Computed values

Task: estimate the rVV10 result for C34H22S4 in C2/m.
Answer: cell volume V (120 atoms) 1309 Å³